Computed values

We ran HSE06 + SOC on holes in rhombohedral potassium niobium oxide (No. 160) and found that its S (300 K, doping 1e+18 cm⁻³) is 749 μV K⁻¹, its S (300 K, doping 1e+19 cm⁻³) is 551 μV K⁻¹, its S (300 K, doping 1e+20 cm⁻³) is 354 μV K⁻¹ and its S (300 K, doping 1e+21 cm⁻³) is 163 μV K⁻¹.

We ran hybrid DFT (HSE06) on Pt3Pd3Ni2 (No. 47) and found that its theoretical VBM–CBM gap is 0.00 eV.

When PtSiGe (No. 31) is calculated with DFT (LDA), the ΔHf is -0.44 eV per atom.

When V4TaSb4 (No. 87) is calculated with DFT (r2SCAN), the density of states at the Fermi energy including spin-orbit interaction is 0.41 per eV per atom.

We ran r2SCAN + SOC on Zn4CrHf (No. 216) and found that its m_orb(Hf) for M ∥ a is -0.054 μB and its m_orb(Cr) for M ∥ a is -0.054 μB.

When SrLaZnGa (F-43m) is calculated with DFT (r2SCAN), the n(Ga 4s) per atom summed over filled states is 1.4, the band center ε_4s − EF of occupied Ga states is -5.83 eV, the n(Ga 4p) per atom summed over filled states is 2.7 and the band center ε_4p − EF of occupied Ga states is -1.22 eV.

When ThNi2(10-10) on CsPbF3(110), lattice match 2 is calculated with r2SCAN+rVV10, the minimum distance across the interface d_min is 2.18 Å and the interfacial dipole shift is -0.912 eV.

When holes in Ga2Te3 (digallium tritelluride) (No. 109) is calculated with r2SCAN + SOC (remark: The undoped crystal's own electrons and holes change the coefficient by 10 μV/K or more up to 10¹⁸ per cm³ at 900 K, and the second set's often at heavier doping and lower temperature too. Those values hang on the gap, and on giving electrons and holes the same relaxation time. r2SCAN usually makes a gap too narrow. HSE06 gives these bands a gap of 1.41 eV), the S (900 K, doping 1e+18 cm⁻³) is 560 μV K⁻¹, the S (900 K, doping 1e+19 cm⁻³) is 402 μV K⁻¹, the S (900 K, doping 1e+20 cm⁻³) is 226 μV K⁻¹ and the S (900 K, doping 1e+21 cm⁻³) is 93 μV K⁻¹.

We ran hybrid DFT (HSE06) on GaFe4V (No. 65) and found that its theoretical VBM–CBM gap is 0.00 eV.

When Al_Si at the β-Si3N4/Si(111) interface (sheet concentration of 0.49×10¹⁴ atoms/cm²) is calculated with DFT (r2SCAN) (remark: includes band bending; an idealized interface; this method failed its lab check), the dopant-induced potential step at the Si3N4/Si interface (positive when Si3N4 bands rise relative to Si) is 0.22 eV.

When PuU4O10 (No. 166) is calculated with r2SCAN+U, the n(U 6d) per atom summed over filled states is 1.4, the band center ε_6d − EF of occupied U states is -5.41 eV, the n(U 5f) per atom summed over filled states is 2.7, the band center ε_5f − EF of occupied U states is -1.56 eV, the n(Pu 6d) per atom summed over filled states is 1.2 and the band center ε_6d − EF of occupied Pu states is -5.11 eV.

We ran DFT (r2SCAN) on MnCuAl2 (P4/mmm) and found that its magnetic transition temperature from mean-field theory (MFT) is 1150 K, its Curie–Weiss temperature is 1150 K and its spin-wave bandwidth is 354 meV.

We ran MACE-MPA-0 (machine-learned potential) on Au4Pd6EuLa (No. 71) and found that its atomic volume is 19.9 Å³/atom.

When Ca2SbAt (No. 166) is calculated with r2SCAN+rVV10, the theoretical direct band gap is 1.67 eV, the theoretical band-gap energy (incl. SOC) is 1.30 eV and the theoretical minimum direct band gap with spin-orbit coupling is 1.46 eV.

We ran r2SCAN+U on K2Mn(SO4)2·2H2O (No. 2) and found that its hull distance is 0.0 meV per atom and its density is 2.66 g/cm3.

When Ir3LuB2 (No. 191) is calculated with r2SCAN + SOC (remark: The undoped crystal's own electrons and holes change the coefficient by 10 μV/K or more up to 10²¹ per cm³ at 300 K, up to 10²¹ at 600 K and up to 10²¹ at 900 K, and the second set's often at heavier doping and lower temperature too. Those values, of which some even have their sign reversed, hang on the overlap, and on giving electrons and holes the same relaxation time. r2SCAN can close a real gap), the σaa/τ at zero doping and T = 300 K is 190 ×10¹⁸ per Ω m s, the σaa/τ at zero doping and T = 600 K is 190 ×10¹⁸ per Ω m s, the σaa/τ at zero doping and T = 900 K is 180 ×10¹⁸ per Ω m s, the intrinsic c-axis conductivity normalised by the relaxation time τ at 300 K is 620 ×10¹⁸ per Ω m s, the intrinsic c-axis conductivity normalised by the relaxation time τ at 600 K is 640 ×10¹⁸ per Ω m s and the intrinsic c-axis conductivity normalised by the relaxation time τ at 900 K is 660 ×10¹⁸ per Ω m s.

When AlYbCsTe3 (No. 63) is calculated with r2SCAN+rVV10, the imaginary part of the interband dielectric function at 0.5 eV is 1.9, the imaginary part of the interband dielectric function at 0.75 eV is 1.5, the imaginary part of the interband dielectric function at 1 eV is 0.78, the imaginary part of the interband dielectric function at 1.25 eV is 1.5, the imaginary part of the interband dielectric function at 1.5 eV is 1.5 and the imaginary part of the interband dielectric function at 2 eV is 1.1.

When Bi incorporated on the Se sublattice (Bi(Se)) in PbB2Se4 (No. 97) (on 1 of 16 sublattice sites) is calculated with r2SCAN+rVV10, the substitutional energy is 2.66 eV.

When (H3O)Cl·H2O (No. 14) is calculated with r2SCAN+rVV10 shifted to the HSE06 gap, the static refractive index n(0) is 1.56, the ε_inf is 2.45, the index of refraction at 589 nm is 1.58, the long-wavelength birefringence is 0.029, the birefringence Δn at 589 nm is 0.030 and the Abbe number is 61.

When LaCeSi3 (Cmcm) is calculated with DFT (r2SCAN), the n(Ce 4f) per atom summed over filled states is 1.1, the band center ε_4f − EF of occupied Ce states is -0.39 eV, the n(Si 3p) per atom summed over filled states is 2.8 and the band center ε_3p − EF of occupied Si states is -3.44 eV.

We ran DFT-PBEsol on K2Cs2OIBr (No. 107) and found that its lowest zone-center optical phonon frequency (negative if imaginary) is 32.65 cm⁻¹, its orientationally averaged electronic relative permittivity εr,∞ is 3.041 and its directionally averaged long-wavelength refractive index is 1.744.

When HfCdF6(001) (No. 225) (thickness t = 8.4 Å) is calculated with optPBE-vdW (remark: doubtful: it includes the strain energy of another functional's geometry), the surface formation energy is 0.34 J/m2.

When LiNbF6 (R-3) is calculated with r2SCAN shifted to the HSE06 gap, the static refractive index n(0) is 1.53, the ε_inf is 2.36, the index of refraction at 589 nm is 1.55, the long-wavelength birefringence is 0.001, the birefringence Δn at 589 nm is 0.001 and the Abbe number is 53.

When CuZr2Si2 (No. 12) is calculated with DFT (r2SCAN), the density is 6.14 g/cm3, the E_hull (compound itself excluded from the hull) is 7 meV per atom, the atomization energy per atom is 5.73 eV per atom and the N(EF) is 0.43 per eV per atom.